Computed values

Calculations on Au₄Ni₂Li₃ (C2/m) with DFT-HSE06 yield a unit-cell volume (Z = 2) of 260.0 Å³.

Calculations on C27H20OSe2 (P-1) with r2SCAN+D3(BJ) (remark: doubtful: the cell isn't fully relaxed) yield a cell volume (Z = 2) of 1041 Å³.

With DFT-r2SCAN, we obtain for HfZrSi₂O₈ (P2) a unit-cell volume of 119.4 Å³ and a number of formula units Z of 1.

Calculations on LaAgAl₂ (R-3m) with DFT-PBEsol yield a volume of the unit cell (hexagonal axes, Z = 9) of 743.4 Å³.